Formula & Space group & Case & Functional & Remark & Result \\
\hline
C1 In1 Ir1 Y2 & P4/mmm & - & r2SCAN & - & Ir–C nearest-neighbor distance 1.95 Å; Y–C nearest-neighbor distance 2.53 Å; Y–In nearest-neighbor distance 3.20 Å \\
Al1 C1 Sc1 Y2 & P4/mmm & - & r2SCAN & - & interband ε2 at 3 eV 13; interband ε2 at 5 eV 6.1 \\
Be1 Cs1 Mn1 Se3 & Cmcm & - & r²SCAN+rVV10 & - & volume per atom 25 A^3/atom \\
Ba3 In2 O6 & I4/mmm & tin substituting for indium & DD-RSH-CAM & - & charge-state transition level (+/0) referenced to the VBM 3.09 eV; charge-state transition level (+/0) under the CBM 0.01 eV \\
Co2 Cu5 Ni1 & Pmm2 & neutral copper on the cobalt site (site 2 of 2), 32-atom cell & r2SCAN & - & average displacement of first-nearest-neighbor atoms away from the defect site 0.012 Å; max. displacement of host atoms 0.040 Å \\
Co1 Zn4 Zr1 & Pmma & - & r2SCAN & - & d ln M/d ln V 6.10; bulk modulus of elasticity 116 GPa \\
MnFeF4 & P21/c & - & r²SCAN+U shifted to the HSE06 gap & - & 589 nm refractive index for polarization 29° off the c-axis 1.54; index of refraction along b at a wavelength of 589 nm 1.54; refractive index for 589 nm light polarised at an angle of 50° to the a-axis 1.55 \\
Dy1 O6 Tm3 & Ibca & - & r2SCAN & - & volume per atom 14 A^3/atom \\
La2 Sc1 Se6 Y1 & P21/c & - & r²SCAN+rVV10 & - & K/G 2.17; longitudinal sound velocity 4.34 km s⁻¹; transverse elastic wave velocity vt 2.32 km s⁻¹; average sound velocity 2.59 km s⁻¹; θ_Debye 257 K; glass limit of κ_lat 0.56 W/mK \\
Sr1.833Ba0.167Ti6O13 & C2/m & random alloy & r²SCAN+U & - & ΔH_mix 0.2 meV atom⁻¹; interaction parameter Ω 0.030 eV per shared site; total spin moment per atom 0.00 Bohr magnetons per atom; ρ_calc 4.32 g/cm3; (V − V_Vegard)/V_Vegard 0.0 % \\
Li2AgCuS2 & Ibam & - & r2SCAN & - & E_f -0.8 eV per atom \\
Ba8ZnIn2 & C2/m & - & r2SCAN & - & largest spin magnetic moment in an atom-centered sphere 0.21 Bohr magnetons \\
AlGeS & R-3m & holes & r²SCAN+SOC & The undoped crystal's own electrons and holes change the coefficient by 10 μV/K or more up to 10¹⁸ per cm³ at 600 K and up to 10¹⁹ at 900 K, and the second set's often at heavier doping and lower temperature too. Those values hang on the gap, and on giving electrons and holes the same relaxation time. r2SCAN usually makes a gap too narrow. HSE06 gives these bands a gap of 0.78 eV & maximum S²σ/τ at 300 K for abs(S) ≥ 100 μV/K 4.1 ×10¹⁰ W/(m K² s); maximum S²σ/τ at 600 K for abs(S) ≥ 100 μV/K 13 ×10¹⁰ W/(m K² s) \\
Ca1 O3 Pd1 & P6322 & - & r2SCAN & - & bulk elastic modulus 108 GPa \\
F6 Mo1 Sr1 & R-3 & - & r²SCAN+U & - & first-order pressure coefficient of the electronic gap 43.2 meV/GPa; computed dE_g/d ln V -0.17 eV; computed direct-gap volume deformation potential aV -0.16 eV; d ln M/d ln V -0.01; bulk modulus of elasticity 3.8 GPa \\
ordered Hf0.75Zr0.25O2 & I-42m & - & r2SCAN & signs depend on the cell's orientation & SHG tensor component d14 0.49 pm/V \\
BaRh3Zn2 & P6/mmm & - & r2SCAN & metallic, and in good metals electrons carry most of the heat & K/G 2.37; longitudinal sound velocity 4.58 km s⁻¹; transverse elastic wave velocity vt 2.38 km s⁻¹; average sound velocity 2.67 km s⁻¹; θ_Debye 303 K; glass limit of κ_lat 0.76 W/mK \\
Ge4 Mo1 Ti1 & C2/m & - & r2SCAN & - & ε1 at 633 nm 8.4; ε″(633 nm) 25 \\
La4 Ni3 Pb4 & R3 & - & PBEsol+DMFT at 600 K with a fixed double counting & - & magnetic-ion contribution to the states at the poorer edge of the DMFT gap (0 if there is no gap or a wide band sets it) 0.00 % \\
Co1 Li8 O6 & P63cm & - & r²SCAN+U & - & volume per atom 9 A^3/atom \\
Be1 Sn1 Te4 Tl2 & I-42m & - & r²SCAN+rVV10 & - & E above hull 28 meV atom⁻¹; cohesive energy of the solid 3.08 eV per atom; ρ_calc 7.08 g/cm3; formation energy per atom including spin-orbit coupling -0.287 eV per atom \\
Cu2 O6 Te1 Zn1 & C2/c & - & r²SCAN shifted to the HSE06 gap & - & index of refraction along b at a wavelength of 589 nm 2.01; 589 nm refractive index for polarization 32° off the c-axis 2.20; refractive index for 589 nm light polarised at an angle of 47° to the a-axis 2.27 \\
AsTeS3 & P21/m & - & r²SCAN+rVV10 & - & E_f 0.0 eV per atom \\
AgHgCdAlS4 & I-4 & - & r²SCAN+rVV10 & - & E_f -0.7 eV per atom \\
CsRb2GaO3 & C2/m & - & r2SCAN & - & E_f -1.7 eV per atom \\
Ga1 Ir3 La6 & P21/m & - & r2SCAN & - & E_f -0.7 eV per atom \\
zinc-blende GaAs & F-43m & silicon–copper complex (Si_Ga–Cu_Ga) & HSE06 & at or just beyond a band edge in HSE06 & charge-state transition level (+/0) referenced to the VBM -0.04 eV; charge-state transition level (+/0) under the CBM 1.39 eV \\
beta-Si3N4 & - & phosphorus substituting for nitrogen, site 6h at 0.33 0.3 0.25, in the growth that favours it most & r²SCAN with HSE06 band edges & further charges may be stable & energy of formation for net charge -2 with the electron chemical potential at the VBM 13.28 eV \\
Be1 Mn1 O4 Zn2 & I-42m & on the lattice of MgBeZn2O4 & PBEsol & - & min. optical phonon freq. at Γ (imag. as negative) 127.7 1/cm \\
Be1 Cd1 S2 & P-4m2 & at 300 K & r2SCAN & - & lattice thermal conductivity along the a axis within a single 100 nm grain 8.5 W/mK; phonon thermal conductivity in the b direction inside one 100 nm grain 8.5 W/mK; lattice thermal conductivity along the c axis within a single 100 nm grain 3.9 W/mK \\
CuH & P63mc & holes & r²SCAN+SOC & The undoped crystal's own electrons and holes change the coefficient by 10 μV/K or more up to 10¹⁸ per cm³ at 600 K and up to 10¹⁹ at 900 K, and the second set's often at heavier doping and lower temperature too. Those values hang on the gap, and on giving electrons and holes the same relaxation time. r2SCAN usually makes a gap too narrow. HSE06 gives these bands a gap of 1.46 eV & absolute Seebeck coefficient S(T = 900 K) at doping level N = 1e+18 cm⁻³ 90 μV K⁻¹; absolute Seebeck coefficient S(T = 900 K) at doping level N = 1e+19 cm⁻³ 470 μV K⁻¹; absolute Seebeck coefficient S(T = 900 K) at doping level N = 1e+20 cm⁻³ 334 μV K⁻¹; absolute Seebeck coefficient S(T = 900 K) at doping level N = 1e+21 cm⁻³ 162 μV K⁻¹ \\
BaSnS3 & Pnma & (112) surface, ending in half a plane of S over half a plane of S and 2 S & r²SCAN+rVV10 & - & Δz of surface S (positive away from the slab center) 0.23 Å \\